Calculated properties

ZrGe2 (Fddd) was studied in r2SCAN, where its bulk modulus equals 119 GPa.
BaCaIn2Al2Te8 (P422) (-3% biaxial strain in the (001) plane) was studied in r2SCAN (remark: doubtful), where its static dielectric constant equals 11.8.
Within HSE06, CsNaZnS2 (I-4m2) is found to have a mean electron effective mass of 0.27 electron masses.
Ag3VO4 (C2/c) was studied in r2SCAN, where its elastic constant (C11) equals 63.2 GPa, its elastic constant (C12) equals 58.7 GPa, its elastic constant (C13) equals 64.3 GPa, its elastic constant (C22) equals 99.8 GPa, its elastic constant (C23) equals 85.0 GPa and its elastic constant (C33) equals 136 GPa.
Within r2SCAN, rhombohedral Ni3C is found to have a unscreened plasma energy of free electrons of 3.70 eV, a least unscreened plasma energy over polarisations of 3.43 eV, a lowest plasmon of 10.67 eV, a plasmonic quality −ε1/ε2 at 633 nm of 0.19, a sunlight absorbed by an opaque piece of 43 % and a daylight through a 10 nm film of 30 %.
FeIr4 (C2/m) (-3% biaxial strain in the (001) plane) was studied in r2SCAN, where its density of states within about 0.4 eV of the Fermi level equals 0.733 states/eV per atom and its largest spin moment on one atom equals 2.962 μB.
Hf4W7Tc3Zn2 (P4/mmm) was studied in r2SCAN, where its shear modulus equals 100 GPa and its Young's modulus equals 258 GPa.
Within r2SCAN, Y2MgCu3 (P-3m1) is found to have a states at the Fermi level of 0.63 per eV per atom.
Sr2Ir3CuGa4 (P-4m2) was studied in r2SCAN, where its field gradient Vzz (Sr) equals -2.51 ×10²¹ V/m², its field gradient's asymmetry (Sr) equals 0.90, its quadrupole coupling size (Sr) equals 18.5 MHz, its highest NQR line (Sr) equals 2.88 MHz, its field gradient Vzz (Cu) equals 5.59 ×10²¹ V/m² and its field gradient's asymmetry (Cu) equals 0.00.
Within r²SCAN+U+rVV10, Rb2MgVBr6 (R-3m) is found to have an energy above hull of 23 meV/atom and a density of 4.03 g/cm³.
Within HSE06, GeSi7C2 (Imm2) (+1.5% shear strain between [010] and [001]) is found to have a calculated band gap of 0.00 eV.
Rh2IrO6 (Pnnm) was studied in r2SCAN, where its absorption of a small sphere in water (400 to 700 nm) equals 15 μm²/μm³ and its absorption of a small sphere in water (700 to 1350 nm) equals 9.9 μm²/μm³.